Calculated properties

Q: What does r2SCAN give for orthorhombic CeCo₂GeN [Cmcm, No. 63]?
A: The unit cell volume is 276.2 Å³ and the number of atoms in the cell is 20.

Task: estimate the r2SCAN result for Ta2FeNiGe2 [Pmn21].
Answer: unit cell volume (Z = 2) 169.9 Å³

Q: What does PBE give for ScAu2 [I4/mmm]?
A: The conventional cell volume (Z = 2) is 112.7 Å³.

Q: What does r2SCAN give for Sn2GeSi [P-6m2]?
A: The unit-cell volume (8 atoms) is 223.4 Å³ and the volume per atom is 27.92 Å³.